First-principles data

- Na2PbHfCl8 (No. 10): r2SCAN+SOC bandgap (r2SCAN, SOC included) 2.68 eV
- Na2InO2F (No. 59): r2SCAN+SOC bandgap (r2SCAN, SOC included) 2.73 eV
- NaSr4B3N6 (Im-3m): r2SCAN+SOC bandgap (r2SCAN, SOC included) 2.48 eV
- Hf2ON2 (P1): r2SCAN+SOC bandgap (r2SCAN, SOC included) 2.38 eV